First-principles data

Ag3VSe2S2 (201) surface (space group Cmm2), Se termination above Se and 3 Ag, from the bulk band edges | HSE | surface ionization potential 6.3 eV
Cu3VTe2Se2 (110) surface (space group Cmm2), half a plane of Cu termination above Te, from the bulk band edges | r²SCAN | surface ionization potential 4.3 eV
Ho2Sn2O7 (110) surface (space group Fd-3m), half a plane of O termination above half a plane of HoSn, half a plane of O and HoSnO3, from the bulk band edges | HSE (remark: 4f levels left out) | surface ionization potential 7.2 eV
Tl4Nb2S11 (001) surface (space group P-1), Tl termination above S, from the bulk band edges | HSE | surface ionization potential 5.4 eV
Al2(HPO3)3 (space group P63/m), (10-11) surface, ending in H over O and AlPO, from the bulk band edges | HSE | surface ionization potential 8.8 eV
Ir2Si3Te3 (0001) surface (space group R-3) | r²SCAN+rVV10 | surface ionization potential 5.0 eV
LiO3 (130) surface (space group Imm2), O termination above LiO, from the bulk band edges | r²SCAN | surface ionization potential 7.0 eV
LaP2 (110) surface (space group Cc), half a plane of P termination above P and LaP, from the bulk band edges | r²SCAN | surface ionization potential 4.4 eV
Tl2Au2P2Se6 (010) surface (space group C2/m), 2 Se (out of AuSe2) termination above Au (out of AuSe2) and Tl2P2Se2, from the bulk band edges | HSE | surface ionization potential 5.8 eV
Ca6ZrSe8 (210) surface (space group Fm-3m), Se termination above Ca2ZrSe2, from the bulk band edges | r²SCAN+rVV10 | surface ionization potential 5.5 eV
AgAlGeO4 (100) surface (space group I-4), half a plane of O termination above O, from the bulk band edges | HSE | surface ionization potential 8.8 eV
Na2S2O6·2H2O (space group Pnma), (011) surface, ending in H over O, from the bulk band edges | r²SCAN | surface ionization potential 7.4 eV
RhPoAt (space group C2/m), 2D form, 2 layers | HSE06+D3(BJ) | surface ionization potential 4.8 eV
ordered ZrSe1.5Te0.5, 2D form | HISS | ionization potential 5.8 eV
α-Sb2Te3 (01-18) surface, Te termination above Sb, from the bulk band edges | HSE | surface ionization potential 4.6 eV
rock salt PbPo (111) surface, half a plane of Po termination above Pb, from the bulk band edges | r²SCAN+rVV10 | surface ionization potential 5.0 eV
Fe2ScF9 (10-10) surface (space group P-3m1), half a plane of F termination above FeF, 2 F and ScF, from the bulk band edges | HSE | surface ionization potential 11.8 eV
CuGaTeSe (110) surface (space group Cc), Cu termination above Te, from the bulk band edges | r²SCAN+rVV10 | surface ionization potential 4.9 eV
TiS3 (10-1) surface (space group P2_1/m), S termination above 2 S, from the bulk band edges | HSE | surface ionization potential 5.7 eV
Cs3AsSe4 (011) surface (space group Pnma), half a plane of Se termination above Se, from the bulk band edges | r²SCAN+rVV10 | surface ionization potential 5.1 eV
Ba3Mo2O9 (01-12) surface (space group R-3c) | r²SCAN | surface ionization potential 6.2 eV
EuDyCuS3 (001) surface (space group Pnma), half a plane of Eu termination above S, from the bulk band edges | r²SCAN (remark: 4f levels left out) | surface ionization potential 2.4 eV
LaBiOSe2 (001) surface (space group P4/nmm), Se termination above Bi, from the bulk band edges | r²SCAN+rVV10 | surface ionization potential 5.6 eV
CdZnGe2As4 (100) surface (space group I-4), 2 As termination above CdZnGe2, from the bulk band edges | r²SCAN | surface ionization potential 4.9 eV
Sb2S3, 2D form | PBEsol+D3 | ionization potential 5.5 eV
Cu2S (space group P43212), (102) surface | r²SCAN | surface ionization potential 4.6 eV
Sr5As4 (001) surface (space group Cmce), 2 Sr termination above As, from the bulk band edges | r²SCAN+rVV10 | surface ionization potential 2.4 eV
CsNb3O8 (100) surface (space group P2_1/m) | r²SCAN | surface ionization potential 6.7 eV
CoSbS (100) surface (space group P2_13), no spin | r²SCAN+rVV10 | surface ionization potential 5.0 eV
CaF2 (space group Fm-3m), (311) surface, 6.5 Å film | HSE | surface ionization potential 9.6 eV; vs observed: CaF2 (Fm-3m): surface ionisation energy = 11.96 eV (printed as work function, Fermi energy plus half the gap)
Sr3MgGe2 (010) surface (space group Ibam), Sr termination above Ge, from the bulk band edges | r²SCAN | surface ionization potential 2.4 eV
CsRhSe2 (11-20) surface (space group R3m), 5.8 Å film | LDA | surface ionization potential 3.1 eV